Calculated properties

Within r²SCAN, cubic FeSi64 (P-43m, #215) is found to have an average electron effective mass of 0.37 m0. tetragonal Cs2SnBr5F (I4mm, #107) was studied in r2SCAN+rVV10, where its average electron effective mass equals 0.44 m0. Within r2SCAN+rVV10, C20H14BN (P21) is found to have an average electron effective mass of 9.50 m0. triclinic NaC10NF14 (P-1, #2) was studied in r2SCAN+rVV10, where its average electron effective mass equals 1.20 m0. monoclinic PbHgSeTe (Cm, #8) was studied in HISS, where its average electron effective mass equals 0.16 m0. Within r²SCAN, Ba5Ru2O9Br2 (P63/mmc) is found to have an average electron effective mass of 3.80 m0. Within r²SCAN, orthorhombic RbOH·H2O (Cmc21, #36) is found to have an average electron effective mass of 0.46 m0. Within r²SCAN, tetragonal Ba5Al3F19 (I4/m, #87) is found to have an average electron effective mass of 0.67 m0. A sheet of trigonal AgInP2Se6 (P-31c, #163) (1 layer) was studied in r2SCAN+D3(BJ), where its average electron effective mass equals 0.25 m0. Within r2SCAN+rVV10, monoclinic Cs2SrUSe4 (P2/m, #10) is found to have an average electron effective mass of 6.90 m0. orthorhombic LaPO4 (Cmcm, #63) was studied in r²SCAN, where its average electron effective mass equals 25.00 m0. Within r²SCAN, monoclinic Ca2AmNbO6 (Pc, #7) is found to have an average electron effective mass of 7.80 m0. Within r2SCAN+rVV10, triclinic C26H20N2O2S4 (P-1, #2) is found to have an average electron effective mass of 6.50 m0. Within GGA-PBEsol, monoclinic CsAuTe2Se (C2/c, #15) is found to have an average electron effective mass of 0.17 m0. Within r2SCAN+D4, monoclinic GaAl2Te3 (C2/m, #12) is found to have an average electron effective mass of 0.37 m0. tetragonal Sn2TiO4 (P42/mbc, #135) (+3% uniaxial strain along [110], other dimensions held) was studied in GGA-PBEsol, where its average electron effective mass equals 1.14 m0.